cesium metaniobate in P4mm by r2SCAN => unit-cell volume 90.36 Å³, number of atoms in the cell 5, volume per atom 18.07 Å³
MoP₂O₇ in Pa3̄ by r²SCAN+U => unit-cell volume (40 atoms) 568.0 Å³